First-principles data

Mn3O6W in R-3, rhombohedral | r2SCAN+U | phonon entropy at 50 K 15 J/(mol K) | phonon entropy at 100 K 57 J/(mol K) | phonon entropy at 200 K 146 J/(mol K) | phonon entropy at 298 K 219 J/(mol K) | phonon entropy at 600 K 373 J/(mol K) | phonon entropy at 1000 K 495 J/(mol K)